{"formula": "RbGe₃AsS₅", "sg": "Cc", "xc": "r2SCAN+rVV10", "net magnetic moment per formula unit [μB]": 0.00}